First-principles data

MgAl₃NOF₁₂ (No. 25) by BSE on r²SCAN → linear dichroism at the O 1s absorption edge 14.29 Mb, redshift of the first oxygen K-edge peak from the conduction band onset by the Bethe-Salpeter equation 7.2 eV
Ag₅(PO₄)Se (No. 129) by BSE on r²SCAN → linear dichroism at the O 1s absorption edge 0.26 Mb, redshift of the first oxygen K-edge peak from the conduction band onset by the Bethe-Salpeter equation -2.6 eV